Computed values

- Br1 Cs1 F6 in R-3m, no. 166: DFT-PBEsol conventional cell volume (hexagonal axes, Z = 3) 444.2 Å³, volume per atom 18.51 Å³
- Br4 Ce1 H2 U1 in P-6m2, no. 187: r2SCAN+rVV10 conventional cell volume (8 atoms) 194.2 Å³
- Ca1 Ni2 P2 in I4/mmm, no. 139: PET-OMat-S (machine-learned potential) conventional cell volume 143.3 Å³, number of formula units Z 2, volume per atom 14.33 Å³
- Cu1 P3 Si2 in P3m1, no. 156: DFT-PBE conventional cell volume 110.0 Å³, number of atoms in the cell 6
- Hf2 In1 P1 in P63/mmc, no. 194: DFT-PBEsol conventional cell volume (Z = 2) 160.4 Å³
- As4 Co2 La2 Ni1 Pt1 in C222, no. 21: DFT-r2SCAN (remark: doubtful) conventional cell volume (Z = 2) 367.7 Å³
- Cr1 I2 in C2/m, no. 12: r2SCAN+U+rVV10 conventional cell volume (Z = 2) 202.5 Å³
- Hf2 N4 Na1 Zr1 in R3m, no. 160: DFT-r2SCAN conventional cell volume (hexagonal axes) 298.6 Å³, number of atoms in the cell 24
- Mo2 Ti2 V1 in R-3m, no. 166: DFT-PBEsol conventional cell volume (hexagonal axes) 224.6 Å³, number of atoms in the cell 15
- ε-Au3In: DFT-r2SCAN conventional cell volume (8 atoms) 147.6 Å³
- ZnWO4 in P2/c: r2SCAN+rVV10 conventional cell volume 130.1 Å³, number of atoms in the cell 12
- YMgNi2Ga2 in P-3m1: DFT-r2SCAN conventional cell volume (6 atoms) 99.60 Å³, volume per atom 16.60 Å³
- Fe2AlSi in P4/mmm: MACE-MPA-0 (machine-learned potential) conventional cell volume 43.41 Å³, number of atoms in the cell 4, volume per atom 10.85 Å³
- AlB2-type ZrB2 in P6/mmm, no. 191: DFT-r2SCAN conventional cell volume 30.84 Å³, number of formula units Z 1
- Hg4 S1 Se6 Te1 Zn4 in Pm, no. 6: Stillinger-Weber (force field) conventional cell volume 409.0 Å³, number of formula units Z 1
- Ag3 As2 K3 in R-3m, no. 166: DFT (LDA) conventional cell volume (hexagonal axes) 605.4 Å³, number of formula units Z 3
- Bi1 O6 Ra2 Y1 in C2/m, no. 12: DFT-PBEsol conventional cell volume 322.3 Å³, number of formula units Z 2
- BTe in R-3m: rev-vdW-DF2 conventional cell volume (hexagonal axes, 12 atoms) 248.4 Å³
- antiperovskite Ca3PN in Pnma, no. 62: r2SCAN+rVV10 conventional cell volume 413.0 Å³, number of atoms in the cell 20
- Rh1 Sb1 Se1 in Pbca, no. 61: DFT-r2SCAN conventional cell volume 490.3 Å³, number of atoms in the cell 24
- PdNiGeSi in Pm: DFT-r2SCAN conventional cell volume (8 atoms) 112.1 Å³
- Li1 Mg2 Ni2 V1 in I41/amd, no. 141: DFT-r2SCAN conventional cell volume 723.4 Å³, number of atoms in the cell 48, volume per atom 15.07 Å³
- Ag2 Cu2 O5 Se1 in P-1, no. 2: r2SCAN+rVV10 conventional cell volume (80 atoms) 1063 Å³, volume per atom 13.29 Å³
- Y2Sc2AlN5 in R3m: DFT-PBEsol conventional cell volume (hexagonal axes) 354.9 Å³, number of formula units Z 3